Calculated properties

When NbCu₂KS₄ in Ama2, orthorhombic is calculated with r2SCAN, the quadrupole coupling size (Nb) is 34.3 MHz and the highest NQR line (Nb) is 5.71 MHz.
We ran r2SCAN on CdZnZrSc in I4/mmm, tetragonal and found that its lowest optical phonon at the zone centre (negative if imaginary) is 82.97 cm⁻¹.
When MgVGe in P4/nmm is calculated with r2SCAN, the electrons per atom (filled shells, V 3d) is 4.0, the band centre from the Fermi level (filled shells, V 3d) is -1.62 eV, the electrons per atom (filled shells, Ge 4s) is 1.6, the band centre from the Fermi level (filled shells, Ge 4s) is -8.94 eV, the electrons per atom (filled shells, Ge 4p) is 3.8 and the band centre from the Fermi level (filled shells, Ge 4p) is -2.84 eV.
When NbWS5 in Pm is calculated with r²SCAN+rVV10, the density is 5.32 g/cm³, the energy above competing phases is 39 meV/atom, the cohesive energy is 5.27 eV/atom and the states at Fermi level is 0.07 per eV per atom.
When samarium nickel oxide in R3̄, rhombohedral is calculated with HSE06 (remark: 4f levels left out), the calculated band gap is 1.49 eV.
We ran r²SCAN with spin–orbit coupling on electrons in KNO3 in R3m and found that its Seebeck coefficient at 600 K (doping 1e+18 per cm³) is -730 μV/K, its Seebeck coefficient at 600 K (doping 1e+19 per cm³) is -532 μV/K, its Seebeck coefficient at 600 K (doping 1e+20 per cm³) is -335 μV/K and its Seebeck coefficient at 600 K (doping 1e+21 per cm³) is -151 μV/K.
When Bi14WO24 in P1 is calculated with HSE06, the calculated least direct gap is 3.85 eV, the calculated band gap with spin-orbit coupling is 3.47 eV and the calculated least direct gap with spin-orbit coupling is 3.50 eV.
We ran r2SCAN on Te_N at the Pd(001)/GaN(0001) interface (sheet concentration of 1.42×10¹⁴ atoms/cm²) (remark: an idealized interface; this method failed its lab check on Si and Ge) and found that its shift of the electron barrier (doped less clean) is -0.24 eV.
When lithium hexafluorotantalate in R3̄, rhombohedral is calculated with r²SCAN with spin–orbit coupling, the r2SCAN gap with the coupling is 6.97 eV.
When strontium trisulfide in Aea2, orthorhombic is calculated with r²SCAN+rVV10, the electron effective mass is 1.10 electron masses.
We ran HSE06 on interstitial Cu in Cu2WO4 in P-1 and found that its transition level above valence band (+1/0) is 1.59 eV and its transition level below conduction band (+1/0) is 0.74 eV.
When Ga₂₄B₈N₃₁F in P1, triclinic is calculated with HSE06, the density is 5.44 g/cm³.